Compound; Space group; Method; Total magnetic moment per formula unit [Bohr magnetons]
NiRuRh4 intermetallic; Pmmm; r2SCAN meta-GGA; 0.00
RbCu4TeS2; P4/mmm; r2SCAN meta-GGA; 0.00